{"compound": "Ba2Mn2Ni2SbAs3", "space_group": "C2", "method": "PBEsol", "remark": "doubtful: the cell and its end members may not have kept one structure", "energy of mixing from BaMnNiAs2 and BaMnNiSb2 in the I-4m2 structure [meV/atom]": 12.39}